First-principles data

Compound & Symmetry & Theory & Theoretical DD-RSH-CAM minimum direct gap minus fundamental gap [eV] \\
\hline
GeSi$_{2}$ & #119 & DD-RSH-CAM with spin-orbit coupling & 0.08 \\
magnesium cyanamide (MgCN$_{2}$) & #122 & DD-RSH-CAM & 0.00 \\
palmierite-type Nb$_{2}$Ba$_{3}$O$_{8}$ & - & DD-RSH-CAM with spin-orbit coupling & 0.06 \\
ZnHgO$_{2}$ & #166 & DD-RSH-CAM with spin-orbit coupling & 0.13 \\